Simulation summary

Within DFT (r2SCAN), Zr2CSe in R3m is found to have a volume of the unit cell (hexagonal axes, 12 atoms) of 197.6 Å³.